Simulation summary

* Pt5Te4 in P2_1/c, No. 14: r²SCAN density 12.55 g/cm³, energy above competing phases 4 meV/atom, cohesive energy 4.50 eV/atom, states at Fermi level 0.33 per eV per atom
* Co3IrGa4 in Im-3m, No. 229: GGA-PBEsol density 11.04 g/cm³, energy above competing phases 42 meV/atom, states at Fermi level 0.45 per eV per atom
* BaNb2WO6 in Amm2, No. 38, spin-restricted: r²SCAN density 6.88 g/cm³, cohesive energy 6.71 eV/atom
* AgCuAl2Te4 in I-4, No. 82: r²SCAN density 5.27 g/cm³, energy above competing phases 7 meV/atom, cohesive energy 3.30 eV/atom